DFT results

Sn7Sb [I-42m, No. 121] | r²SCAN | unit cell volume (16 atoms): 445.0 Å³
Lu2MnCrO7 [P4_1, No. 76] | r2SCAN+U | unit cell volume: 475.2 Å³ | number of formula units Z: 4
BaSrZrTiN4 [P4mm, No. 99] | r²SCAN | unit cell volume: 131.4 Å³ | number of atoms in the cell: 8 | volume per atom: 16.43 Å³
LiMg2AlV4O8 [I4/mmm, No. 139] | r2SCAN+U | unit cell volume (Z = 2): 306.6 Å³
SrMg2Te3 [P-3m1, No. 164] | PBEsol | unit cell volume: 173.9 Å³ | number of formula units Z: 1 | volume per atom: 28.99 Å³
HgO [P63mc] | PBEsol | unit cell volume (Z = 2): 68.81 Å³
SrMgZnN2 [I4mm, No. 107] | HSE12s | unit cell volume: 161.3 Å³ | number of atoms in the cell: 10
Ge3C2 [Imm2, No. 44] | rev-vdW-DF2 | unit cell volume (20 atoms): 283.5 Å³
Ir2B3 [P6_3/mmc, No. 194] | r²SCAN | unit cell volume: 101.5 Å³ | number of formula units Z: 2 | volume per atom: 10.15 Å³
Hf2CS2 [I4/mmm, No. 139] | LDA | unit cell volume (10 atoms): 194.0 Å³
La3RhC4 [P-1, No. 2] | PBEsol | unit cell volume (8 atoms): 137.7 Å³ | volume per atom: 17.21 Å³
Sb4NI [P3m1, No. 156] | rev-vdW-DF2 | unit cell volume (Z = 2): 314.9 Å³ | volume per atom: 26.25 Å³
PaXeF7 [P1, No. 1] | r2SCAN+D4 | unit cell volume: 156.2 Å³ | number of atoms in the cell: 9
PTeI [R3m, No. 160] | HSE06+D3 | unit cell volume (hexagonal axes): 249.7 Å³ | number of atoms in the cell: 9 | volume per atom: 27.74 Å³
Cs2BaInBr5 [Cmc2_1, No. 36] | r2SCAN+rVV10 | unit cell volume (36 atoms): 1469 Å³ | volume per atom: 40.80 Å³
Li2O [Fm-3m] | PBEsol | unit cell volume (12 atoms): 96.43 Å³
ZrV2Te6 [C2/m] | r2SCAN+D3(BJ) | unit cell volume: 491.6 Å³ | number of formula units Z: 2
PtN2O2 [R-3m, No. 166] | MACE-MPA-0+D3(BJ) (machine-learned potential) (remark: doubtful: it relaxed to a cell whose proportions differ from the given one's by over 8%) | unit cell volume (hexagonal axes): 220.1 Å³ | number of formula units Z: 3
Ba24Sc23InO60 [Pm, No. 6] | r²SCAN | unit cell volume (Z = 1): 1692 Å³
BSe [P63/mmc] | rev-vdW-DF2 | unit cell volume: 53.74 Å³ | number of atoms in the cell: 4
LiCdPS4 [I-4, No. 82] | PET-OMat-S (machine-learned potential) | unit cell volume: 340.2 Å³ | number of atoms in the cell: 14
NbNiSi3 [Cmmm, No. 65] | PBEsol | unit cell volume (20 atoms): 281.9 Å³
SrCa3Te4 [Cmmm] | PBEsol | unit cell volume: 518.0 Å³ | number of atoms in the cell: 16 | volume per atom: 32.38 Å³
Fe4RuCo4Ni [Pm, No. 6] | MACE-MPA-0 (machine-learned potential) | unit cell volume (Z = 1): 118.4 Å³